Formula; Space group; Method; Volume of the conventional unit cell [Å³]; Number of atoms in the cell
HfSiTe; P4/nmm; PET-MAD-S 1.6 (machine-learned potential); 135.7; 6